First-principles data

compound & space group & case & method & remark & result \\
\hline
WOF$_4$ & I4 & F interstitial & r²SCAN+rVV10 with HSE06 band edges & - & ZPL for capture of a valence-band hole (initial charge state -1) 3.34 eV; relaxation energy for hole capture in charge state -1 1.54 eV; mean phonon energy ħω for hole capture at q = -1 33 meV; lower-bound estimate of the Huang–Rhys parameter S for hole trapping in charge state -1 47.1; classical energy barrier for hole capture by multiphonon emission at charge -1 0.53 eV; emission peak energy for radiative hole capture in charge state -1 1.80 eV \\
NiPdGa & Cm & - & r2SCAN meta-GGA & - & interband part of Im ε(ω) at a photon energy of 0.5 eV 42; interband part of Im ε(ω) at a photon energy of 0.75 eV 35; interband part of Im ε(ω) at a photon energy of 1 eV 34; interband part of Im ε(ω) at a photon energy of 1.25 eV 34; interband part of Im ε(ω) at a photon energy of 1.5 eV 30; interband part of Im ε(ω) at a photon energy of 2 eV 20 \\
La6CrO12 & R-3 & - & r2SCAN meta-GGA & - & m* of holes parallel to the (001) plane 4.7 m₀; m$_h$* along c 6.1 m₀ \\
Co$_2$Mn$_3$O$_8$ & Pmn2$_1$ & - & r²SCAN+U & - & B$_0$ 165 GPa \\
glassy CoZr (atomic ratio Co:Zr = 81:19) & - & - & r2SCAN meta-GGA & a learned potential made the glass & mass density (ρ) 8.32 g cm⁻³ \\
ordered Hg$_{0.6}$Zn$_{0.4}$S & I$\bar{4}$m2 & [001] axis strained uniaxially by +0.5% & r2SCAN meta-GGA & - & volume per atom 23.3 Å³/atom \\
delafossite PdCoO$_2$ & - & biaxial ε$_∥$ = +1.6%, (10$\bar{1}$0) plane & r2SCAN meta-GGA & - & min. optical phonon freq. at Γ (imag. as negative) 158.2 cm-1 \\
BeHgGeSe$_4$ & I$\bar{4}$ & - & HSE06 hybrid DFT & - & min. optical phonon freq. at Γ (imag. as negative) 53.25 cm-1 \\
VPO$_5$ & P4/nmm & freestanding sheet, 1 ML & HSE06+D3 & - & computed VBM–CBM gap 3.32 eV \\
Y$_2$S$_3$ & Pnma & Fe atom occupying an Y lattice site, 4c (0.01, 0.25, 0.19) & r²SCAN with HSE06 band edges & - & zero-phonon line for electron capture in charge state +2 0.85 eV; Franck–Condon shift for electron capture at charge +2 0.51 eV; mean phonon energy ħω for electron capture at q = +2 28 meV; classical electron capture barrier for charge state +2 0.06 eV \\
tetragonal PbTiO$_3$ & P4mm & Ru atom occupying a Ti lattice site, 1-in-8 replacement & r2SCAN meta-GGA & - & computed width of the largest electronic gap close to E$_F$ 0.746 eV; computed HOMO-LUMO energy gap ΔE$_{HL}$ 0.746 eV \\
Ag2Ti2P2S11 & Pnma & - & r²SCAN+rVV10 & - & m$_e$* along b 0.51 m₀; electron effective mass along a 14 m₀; m$_e$* along c 50 m₀ \\
LiS$_8$ & P$\bar{1}$ & 3 GPa & HSE06+D3(BJ) & - & DOS near E$_F$ (about ±0.2 eV) 0.191 states/eV per atom \\
NbOF$_3$ & P$\bar{1}$ & - & HSE06 hybrid DFT & - & computed VBM–CBM gap 5.46 eV \\
CaReF$_6$ & R$\bar{3}$ & [0001] axis strained uniaxially by -1.6% & DFT (PBEsol) & doubtful: the cell may not be fully relaxed & lattice constant a 5.818 Å; calculated density 4.026 g cm⁻³; mean ε$_{trans}$ 1.709 % \\
VCo$_3$In$_2$ & P4/mmm & - & r2SCAN meta-GGA & - & on-site magnetic moment m_V 0.22 μ_B \\
α-Al2O3 & R-3c & C on Al's site next to N on O's site & HSE06 hybrid DFT & C_Al–N_O(+4) has rearranged away from the named sites & trap level E$_t$ − E$_v$ (0/+4) 1.52 eV; trap depth E$_c$ − E$_t$ (0/+4) 6.59 eV \\
Ca$_2$PtZn$_3$ & P6$_3$/mmc & - & r2SCAN meta-GGA & - & interband part of Im ε(ω) at a photon energy of 3 eV 8.3; interband part of Im ε(ω) at a photon energy of 5 eV 5.4 \\
Y$_2$Ag$_2$SeS$_3$ & Cm & for T = 300 K & r2SCAN meta-GGA & - & frequency at 50% cumulative lattice thermal conductivity for 100 nm grains 50 cm-1; frequency at 90% cumulative lattice thermal conductivity for 100 nm grains 142 cm-1 \\
Ag$_2$HgSiSe$_2$Te$_2$ & Aem2 & - & HSE06 hybrid DFT & - & computed VBM–CBM gap 1.14 eV \\
C$_{11}$H$_{10}$O$_3$N$_2$S & Cm & - & r²SCAN+rVV10 shifted to the HSE06 gap & - & n(0) 1.73; optical permittivity ε$_{opt}$ 2.98; n(589 nm) 1.76; optical birefringence (λ → ∞) 0.064; refractive-index anisotropy at 589 nm 0.072; V$_d$ 37 \\
HfS$_3$ & Cmcm & S vacancy, 8g (0.2, 0.91, 0.25), in the defect's most favourable growth limit & r²SCAN+rVV10 with HSE06 band edges & - & E$_f$(q = 0, E$_F$ = E$_{VBM}$) 0.32 eV; E$_f$(q = -1, E$_F$ = E$_{VBM}$) 2.23 eV; E$_f$(q = -2, E$_F$ = E$_{VBM}$) 3.53 eV \\
Ti2MnRh3 & Cmmm & - & r2SCAN meta-GGA & - & heat of formation -0.76 eV/atom \\
Bi$_2$O$_2$S & P$\bar{3}$m1 & biaxial ε$_∥$ = +2%, (0001) plane & DFT (PBEsol) & - & volume per atom 18.6 Å³/atom \\